First-principles data

Formula & Symmetry & Theory & Result \\
\hline
YZrCl$_2$ & R3m, no. 160 & DFT-LDA & volume of the unit cell (hexagonal axes, Z = 3) 277.8 Å³; volume per atom 23.15 Å³ \\
Ti$_3$NbP$_5$ & P2$_1$/m, no. 11 & r2SCAN+rVV10 & unit cell volume 1133 Å³; number of formula units Z 8 \\
VCr$_2$MoN$_4$ & Pmm2, no. 25 & SevenNet-0 (machine-learned potential) & volume of the unit cell 73.02 Å³; number of atoms in the cell 8 \\
Ti$_4$Rh$_4$AsP$_3$ & P-43m, no. 215 & PET-OMAD-S (machine-learned potential) & cell volume (12 atoms) 187.8 Å³ \\